First-principles data

With r²SCAN+D4, we obtain for orthorhombic TeSe3O8 (Ama2, #40) a volume of the unit cell (Z = 4) of 721.2 Å³.